Computed values

| crystal | symmetry | method | remark | result |
|---|---|---|---|---|
| LaCe2YS4 | P2/m, No. 10 | DFT-r2SCAN | - | net moment per formula unit 0.00 μB |
| Mg2ZnO3 | P-3m1, No. 164 | DFT-HSE06 | - | total spin moment 0.00 μB/formula unit |
| Ti3Re2OsSi3 | Amm2 | DFT-r2SCAN | - | magnetic moment 0.00 μB per formula unit |
| Rh3Se8 | R-3 | DFT-r2SCAN | - | total spin moment 0.00 μB/formula unit |
| NaTiAlTaO6 | R3 | N12 | another spin order may be lower | total magnetic moment 1.00 μB per formula unit |
| ZrTaRu2 | P4/mmm, No. 123 | DFT-r2SCAN | - | total spin moment per formula unit 0.00 μB |
| Lu4O4TeSe | P4/mmm | rev-vdW-DF2 | - | total spin moment 0.00 μB/formula unit |
| VMnCoGa | P-43m, No. 215 | DFT-r2SCAN | - | magnetic moment per formula unit 0.05 μB |
| FrAuUTe3 | Cmcm, No. 63 | r2SCAN+rVV10 | - | magnetic moment per formula unit 0.00 μB |
| CaZnSi | P63/mmc | DFT-r2SCAN | - | total spin moment 0.00 μB per formula unit |
| Ag2InBTe4 | I-4, No. 82 | DFT-r2SCAN | - | magnetic moment 0.00 μB/formula unit |
| NaSr2Co8Al8 | P4/mmm, No. 123 | DFT-r2SCAN | - | total magnetic moment per formula unit 0.00 μB |